Calculations on AcSr4AsSe4 (P21/m) with r²SCAN+rVV10 yield a volume of the unit cell of 621.2 Å³ and a number of atoms in the cell of 20.
Calculations on lithium manganese chloride (Li2MnCl4) (Fd-3m) with r²SCAN+U yield a volume of the unit cell (Z = 8) of 1160 Å³.
Calculations on ceria (CeO2) (Fm-3m) with B3LYP yield a volume of the unit cell (Z = 4) of 163.0 Å³ and a volume per atom of 13.58 Å³.
With MACE-MPA-0 (machine-learned potential), we obtain for ordered Ga0.5Al0.5N (R-3m) a volume of the unit cell (hexagonal axes, 12 atoms) of 109.2 Å³.
Calculations on MgIr8Al7 (R-3m) with r2SCAN meta-GGA yield a volume of the unit cell (hexagonal axes) of 648.0 Å³ and a number of atoms in the cell of 48.
Calculations on Ag2Tl2TeS (P21/m) with r2SCAN meta-GGA yield a volume of the unit cell (12 atoms) of 306.8 Å³.
Calculations on tungsten vanadium carbide (W3VC4) (Cmm2) with revTPSS yield a volume of the unit cell of 160.5 Å³ and a number of atoms in the cell of 16.
With r²SCAN+rVV10, we obtain for ZnCuAgSiTe4 (I-4) a volume of the unit cell of 443.8 Å³ and a number of formula units Z of 2.